When ZrRh [Cmcm] is calculated with DFT-PBEsol, the cell volume V is 282.3 Å³ and the number of formula units Z is 8.
When Br₃Sn [C2/m, monoclinic] is calculated with rVV10, the cell volume V (Z = 4) is 616.2 Å³ and the volume per atom is 38.51 Å³.
When AsIn₃Se₆ [P1̄, triclinic] is calculated with DFT (r2SCAN), the cell volume V is 566.8 Å³ and the number of formula units Z is 2.
When Bi₂S₅Ti₂ [P6̄m2, hexagonal] is calculated with r²SCAN+D4, the cell volume V is 195.3 Å³, the number of formula units Z is 1 and the volume per atom is 21.70 Å³.
We ran DFT (r2SCAN) on KLuS₂ [R3̄m, rhombohedral] and found that its cell volume V (hexagonal axes) is 296.3 Å³ and its number of atoms in the cell is 12.
When HfTe₄Ti [Cmmm, orthorhombic] is calculated with DFT (r2SCAN), the cell volume V is 367.0 Å³ and the number of formula units Z is 2.
When LiSn₂Te₃ [R3̄m, rhombohedral] is calculated with r²SCAN+rVV10, the cell volume V (hexagonal axes) is 1069 Å³, the number of atoms in the cell is 36 and the volume per atom is 29.69 Å³.
We ran PET-MAD-S 1.6+D3(BJ) (machine-learned potential) on monoclinic GaTe [C2/m] and found that its cell volume V (Z = 12) is 727.6 Å³.
We ran CHGNet 0.3.0 (machine-learned potential) on MnVAsP [P3m1] and found that its cell volume V (4 atoms) is 55.10 Å³.
We ran hybrid DFT (HSE06) on In₂NZr₂ [R3̄m, rhombohedral] and found that its cell volume V (hexagonal axes, Z = 3) is 287.1 Å³ and its volume per atom is 19.14 Å³.
We ran DFT (r2SCAN) on AlAsInP [R3m, rhombohedral] and found that its cell volume V (hexagonal axes) is 583.0 Å³, its number of formula units Z is 6 and its volume per atom is 24.29 Å³.
When AsBaFMn [P4/nmm, tetragonal] is calculated with r²SCAN+rVV10, the cell volume V (Z = 2) is 171.7 Å³.
We ran DFT (r2SCAN) on Ag₃In₂Sn [P4/mmm, tetragonal] and found that its cell volume V is 125.4 Å³ and its number of atoms in the cell is 6.
We ran DFT (r2SCAN) on YPb3 [Pm-3m] and found that its cell volume V (Z = 1) is 114.9 Å³ and its volume per atom is 28.73 Å³.
We ran r²SCAN+rVV10 on Au₂CuIn₄ [R3̄m, rhombohedral] and found that its cell volume V (hexagonal axes, 21 atoms) is 450.5 Å³.
When Ti2NbMoC4 [R3m] is calculated with DFT-PBE, the cell volume V (hexagonal axes) is 252.1 Å³ and the number of formula units Z is 3.
When Cs₂I₉RbSn₃ [P3̄m1, trigonal] is calculated with DFT (r2SCAN), the cell volume V (Z = 1) is 720.7 Å³.
We ran MACE-MPA-0 (machine-learned potential) on NbFe4Pd [F-43m] and found that its cell volume V (Z = 4) is 316.9 Å³ and its volume per atom is 13.21 Å³.
We ran PET-OMAD-S (machine-learned potential) on Ge₂In₃RhY₃ [P6̄2m, hexagonal] and found that its cell volume V (Z = 1) is 192.6 Å³.
We ran DFT (r2SCAN) on TiZn3 [P4/mmm] and found that its cell volume V (Z = 1) is 58.06 Å³ and its volume per atom is 14.52 Å³.
When Be₂SeTe [Pna2₁, orthorhombic] is calculated with hybrid DFT (HSE06), the cell volume V (16 atoms) is 313.4 Å³ and the volume per atom is 19.59 Å³.
When KPbBr3 [R-3c] is calculated with MACE-MPA-0 (machine-learned potential), the cell volume V (hexagonal axes, Z = 6) is 1196 Å³.
When ClHSZr [R3m, rhombohedral] is calculated with PET-OMat-S+D3(BJ) (machine-learned potential), the cell volume V (hexagonal axes, Z = 3) is 199.0 Å³.
When AgHgIS [Pmma, orthorhombic] is calculated with HSE06+D3, the cell volume V is 448.8 Å³, the number of formula units Z is 4 and the volume per atom is 28.05 Å³.
We ran r²SCAN+rVV10 on B₂O₃ [R3̄c, rhombohedral] and found that its cell volume V (hexagonal axes) is 288.0 Å³ and its number of formula units Z is 6.
When HfO₈Si₂Ti [I4̄m2, tetragonal] is calculated with DFT (r2SCAN), the cell volume V (24 atoms) is 246.2 Å³.
We ran r²SCAN+rVV10 on AgCs₅O₂Se [P4/mmm, tetragonal] and found that its cell volume V is 329.0 Å³, its number of formula units Z is 1 and its volume per atom is 36.56 Å³.
We ran DFT (r2SCAN) on L12 LaPb3 [Pm-3m] and found that its cell volume V is 121.2 Å³ and its number of atoms in the cell is 4.
We ran SevenNet-l3i5 (machine-learned potential) on Co₆IrPt₅ [Cmmm, orthorhombic] and found that its cell volume V (Z = 2) is 322.0 Å³ and its volume per atom is 13.42 Å³.
We ran DFT (r2SCAN) on BGaP₂ [P4̄m2, tetragonal] and found that its cell volume V (4 atoms) is 63.40 Å³.
We ran PET-OMat-S (machine-learned potential) on Mn6GaGe [P4/mmm] and found that its cell volume V is 97.53 Å³ and its number of atoms in the cell is 8.
When Li₂Nb₄O₁₁ [R3̄c, rhombohedral] is calculated with r²SCANh, the cell volume V (hexagonal axes) is 1218 Å³ and the number of formula units Z is 6.